We ran r2SCAN+rVV10 shifted to the HSE06 gap on DyLa₂Tl₃Se₆ [C2/m] and found that its long-wavelength limit of the optical refractive index n∞ is 2.68, its ion-clamped dielectric constant is 7.19, its refractive index at a wavelength of 589 nm is 2.93, its birefringence Δn at long wavelengths is 0.036, its Δn(589 nm) is 0.048 and its absorption threshold for vertical transitions at α = 1 μm⁻¹ is 2.87 eV. We ran r2SCAN shifted to the HSE06 gap on K2ZnPu3O12 [P-1] and found that its long-wavelength limit of the optical refractive index n∞ is 2.09, its ion-clamped dielectric constant is 4.35, its refractive index at a wavelength of 589 nm is 2.24, its birefringence Δn at long wavelengths is 0.074, its Δn(589 nm) is 0.200 and its absorption threshold for vertical transitions at α = 1 μm⁻¹ is 2.46 eV. We ran r2SCAN shifted to the HSE06 gap on ordered Cd₀.₂Zn₀.₈Se [R3m] and found that its long-wavelength limit of the optical refractive index n∞ is 2.48, its ion-clamped dielectric constant is 6.14, its refractive index at a wavelength of 589 nm is 2.72, its birefringence Δn at long wavelengths is 0.021, its Δn(589 nm) is 0.055 and its absorption threshold for vertical transitions at α = 1 μm⁻¹ is 2.02 eV. We ran r2SCAN+U shifted to the HSE06 gap on Ag₃MnP₂O₈ [P1̄] and found that its long-wavelength limit of the optical refractive index n∞ is 1.98, its ion-clamped dielectric constant is 3.92, its refractive index at a wavelength of 589 nm is 2.06, its birefringence Δn at long wavelengths is 0.131, its Δn(589 nm) is 0.188 and its absorption threshold for vertical transitions at α = 1 μm⁻¹ is 2.74 eV.